{"compound": "Mg4Pt5In", "space_group": "P4/mmm", "method": "r²SCAN", "volume-specific absorption cross-section σ_abs/V of a small sphere in H₂O (400–700 nm) [μm²/μm³]": 19, "volume-specific absorption cross-section σ_abs/V of a small sphere in H₂O (700–1350 nm) [μm²/μm³]": 4.9}
{"compound": "ThMgGe2", "space_group": "I4/mmm", "method": "r²SCAN", "volume-specific absorption cross-section σ_abs/V of a small sphere in H₂O (400–700 nm) [μm²/μm³]": 11, "volume-specific absorption cross-section σ_abs/V of a small sphere in H₂O (700–1350 nm) [μm²/μm³]": 4.6}
{"compound": "In6Bi", "space_group": "R-3", "method": "r²SCAN", "volume-specific absorption cross-section σ_abs/V of a small sphere in H₂O (400–700 nm) [μm²/μm³]": 5.6, "volume-specific absorption cross-section σ_abs/V of a small sphere in H₂O (700–1350 nm) [μm²/μm³]": 1.5}
{"compound": "ZrPd6Au5", "space_group": "Cmmm", "method": "r²SCAN", "volume-specific absorption cross-section σ_abs/V of a small sphere in H₂O (400–700 nm) [μm²/μm³]": 14, "volume-specific absorption cross-section σ_abs/V of a small sphere in H₂O (700–1350 nm) [μm²/μm³]": 4.9}
{"compound": "In2Ir2O7", "space_group": "Fd-3m", "method": "r²SCAN", "volume-specific absorption cross-section σ_abs/V of a small sphere in H₂O (400–700 nm) [μm²/μm³]": 1.7, "volume-specific absorption cross-section σ_abs/V of a small sphere in H₂O (700–1350 nm) [μm²/μm³]": 9.8}
{"compound": "Ca3Hf2TaN6", "space_group": "C2/m", "method": "r²SCAN", "volume-specific absorption cross-section σ_abs/V of a small sphere in H₂O (400–700 nm) [μm²/μm³]": 3.2, "volume-specific absorption cross-section σ_abs/V of a small sphere in H₂O (700–1350 nm) [μm²/μm³]": 21}
{"compound": "La4SbTe2S", "space_group": "P2/m", "method": "r2SCAN+rVV10", "volume-specific absorption cross-section σ_abs/V of a small sphere in H₂O (400–700 nm) [μm²/μm³]": 12, "volume-specific absorption cross-section σ_abs/V of a small sphere in H₂O (700–1350 nm) [μm²/μm³]": 19}
{"compound": "Mg5In2Si2", "space_group": "Cmce", "method": "r²SCAN", "volume-specific absorption cross-section σ_abs/V of a small sphere in H₂O (400–700 nm) [μm²/μm³]": 10, "volume-specific absorption cross-section σ_abs/V of a small sphere in H₂O (700–1350 nm) [μm²/μm³]": 3.0}
{"compound": "Pd8AlSn2", "space_group": "Immm", "method": "r²SCAN", "volume-specific absorption cross-section σ_abs/V of a small sphere in H₂O (400–700 nm) [μm²/μm³]": 20, "volume-specific absorption cross-section σ_abs/V of a small sphere in H₂O (700–1350 nm) [μm²/μm³]": 4.5}
{"compound": "Ti4IrGa", "space_group": "C2/m", "method": "r²SCAN", "volume-specific absorption cross-section σ_abs/V of a small sphere in H₂O (400–700 nm) [μm²/μm³]": 12, "volume-specific absorption cross-section σ_abs/V of a small sphere in H₂O (700–1350 nm) [μm²/μm³]": 3.5}
{"compound": "Sc3Cu2", "space_group": "P4/mbm", "method": "r²SCAN", "volume-specific absorption cross-section σ_abs/V of a small sphere in H₂O (400–700 nm) [μm²/μm³]": 28, "volume-specific absorption cross-section σ_abs/V of a small sphere in H₂O (700–1350 nm) [μm²/μm³]": 5.1}
{"compound": "Hf3Cu4Si4", "space_group": "Immm", "method": "r²SCAN", "volume-specific absorption cross-section σ_abs/V of a small sphere in H₂O (400–700 nm) [μm²/μm³]": 14, "volume-specific absorption cross-section σ_abs/V of a small sphere in H₂O (700–1350 nm) [μm²/μm³]": 6.3}
{"compound": "Sc2IrSi", "space_group": "P21/m", "method": "r²SCAN", "volume-specific absorption cross-section σ_abs/V of a small sphere in H₂O (400–700 nm) [μm²/μm³]": 15, "volume-specific absorption cross-section σ_abs/V of a small sphere in H₂O (700–1350 nm) [μm²/μm³]": 4.9}
{"compound": "Sr3In9Ge2", "space_group": "Immm", "method": "r²SCAN", "volume-specific absorption cross-section σ_abs/V of a small sphere in H₂O (400–700 nm) [μm²/μm³]": 12, "volume-specific absorption cross-section σ_abs/V of a small sphere in H₂O (700–1350 nm) [μm²/μm³]": 3.8}
{"compound": "CeMg", "space_group": "P4/mmm", "method": "r²SCAN", "volume-specific absorption cross-section σ_abs/V of a small sphere in H₂O (400–700 nm) [μm²/μm³]": 20, "volume-specific absorption cross-section σ_abs/V of a small sphere in H₂O (700–1350 nm) [μm²/μm³]": 5.3}
{"compound": "La6SbAs2P3", "space_group": "C2/m", "method": "r2SCAN+rVV10", "volume-specific absorption cross-section σ_abs/V of a small sphere in H₂O (400–700 nm) [μm²/μm³]": 10, "volume-specific absorption cross-section σ_abs/V of a small sphere in H₂O (700–1350 nm) [μm²/μm³]": 4.9}
{"compound": "ZrCu3Ge2", "space_group": "C2/m", "method": "r²SCAN", "volume-specific absorption cross-section σ_abs/V of a small sphere in H₂O (400–700 nm) [μm²/μm³]": 13, "volume-specific absorption cross-section σ_abs/V of a small sphere in H₂O (700–1350 nm) [μm²/μm³]": 5.6}
{"compound": "YIrC", "space_group": "P42/mmc", "method": "r²SCAN", "volume-specific absorption cross-section σ_abs/V of a small sphere in H₂O (400–700 nm) [μm²/μm³]": 21, "volume-specific absorption cross-section σ_abs/V of a small sphere in H₂O (700–1350 nm) [μm²/μm³]": 7.8}
{"compound": "Sc8Ge3AsTe4", "space_group": "R-3m", "method": "r²SCAN", "volume-specific absorption cross-section σ_abs/V of a small sphere in H₂O (400–700 nm) [μm²/μm³]": 14, "volume-specific absorption cross-section σ_abs/V of a small sphere in H₂O (700–1350 nm) [μm²/μm³]": 4.1}
{"compound": "SrCo2Ga9", "space_group": "P6/mmm", "method": "r²SCAN", "volume-specific absorption cross-section σ_abs/V of a small sphere in H₂O (400–700 nm) [μm²/μm³]": 9.4, "volume-specific absorption cross-section σ_abs/V of a small sphere in H₂O (700–1350 nm) [μm²/μm³]": 2.6}
{"compound": "YSc2Ni4Si4", "space_group": "Immm", "method": "r²SCAN", "volume-specific absorption cross-section σ_abs/V of a small sphere in H₂O (400–700 nm) [μm²/μm³]": 13, "volume-specific absorption cross-section σ_abs/V of a small sphere in H₂O (700–1350 nm) [μm²/μm³]": 4.3}
{"compound": "Ti2Ru5GaB2", "space_group": "P4/mbm", "method": "r²SCAN", "volume-specific absorption cross-section σ_abs/V of a small sphere in H₂O (400–700 nm) [μm²/μm³]": 8.5, "volume-specific absorption cross-section σ_abs/V of a small sphere in H₂O (700–1350 nm) [μm²/μm³]": 4.5}
{"compound": "CaCuAgSn2", "space_group": "I-4m2", "method": "r²SCAN", "volume-specific absorption cross-section σ_abs/V of a small sphere in H₂O (400–700 nm) [μm²/μm³]": 16, "volume-specific absorption cross-section σ_abs/V of a small sphere in H₂O (700–1350 nm) [μm²/μm³]": 11}
{"compound": "Mn2FeRu", "space_group": "F-43m", "method": "r²SCAN", "volume-specific absorption cross-section σ_abs/V of a small sphere in H₂O (400–700 nm) [μm²/μm³]": 12, "volume-specific absorption cross-section σ_abs/V of a small sphere in H₂O (700–1350 nm) [μm²/μm³]": 3.6}
{"compound": "CaZn5Al2", "space_group": "Immm", "method": "r²SCAN", "volume-specific absorption cross-section σ_abs/V of a small sphere in H₂O (400–700 nm) [μm²/μm³]": 11, "volume-specific absorption cross-section σ_abs/V of a small sphere in H₂O (700–1350 nm) [μm²/μm³]": 4.4}
{"compound": "Zr3IrPd", "space_group": "Cmcm", "method": "r²SCAN", "volume-specific absorption cross-section σ_abs/V of a small sphere in H₂O (400–700 nm) [μm²/μm³]": 17, "volume-specific absorption cross-section σ_abs/V of a small sphere in H₂O (700–1350 nm) [μm²/μm³]": 4.1}
{"compound": "MoNi2Pt", "space_group": "Pnma", "method": "r²SCAN", "volume-specific absorption cross-section σ_abs/V of a small sphere in H₂O (400–700 nm) [μm²/μm³]": 6.9, "volume-specific absorption cross-section σ_abs/V of a small sphere in H₂O (700–1350 nm) [μm²/μm³]": 2.6}
{"compound": "Sc3Ni2Al7", "space_group": "R-3m", "method": "r²SCAN", "volume-specific absorption cross-section σ_abs/V of a small sphere in H₂O (400–700 nm) [μm²/μm³]": 13, "volume-specific absorption cross-section σ_abs/V of a small sphere in H₂O (700–1350 nm) [μm²/μm³]": 6.2}
{"compound": "Ag4ZnAl7", "space_group": "P-3m1", "method": "r²SCAN", "volume-specific absorption cross-section σ_abs/V of a small sphere in H₂O (400–700 nm) [μm²/μm³]": 8.2, "volume-specific absorption cross-section σ_abs/V of a small sphere in H₂O (700–1350 nm) [μm²/μm³]": 1.8}
{"compound": "MgIn6Sn5", "space_group": "Cmmm", "method": "r²SCAN", "volume-specific absorption cross-section σ_abs/V of a small sphere in H₂O (400–700 nm) [μm²/μm³]": 4.1, "volume-specific absorption cross-section σ_abs/V of a small sphere in H₂O (700–1350 nm) [μm²/μm³]": 1.1}
{"compound": "Zr3NbRu2", "space_group": "P4/mmm", "method": "r²SCAN", "volume-specific absorption cross-section σ_abs/V of a small sphere in H₂O (400–700 nm) [μm²/μm³]": 12, "volume-specific absorption cross-section σ_abs/V of a small sphere in H₂O (700–1350 nm) [μm²/μm³]": 4.2}
{"compound": "Sc2Pd4CuSn", "space_group": "R-3m", "method": "r²SCAN", "volume-specific absorption cross-section σ_abs/V of a small sphere in H₂O (400–700 nm) [μm²/μm³]": 20, "volume-specific absorption cross-section σ_abs/V of a small sphere in H₂O (700–1350 nm) [μm²/μm³]": 6.3}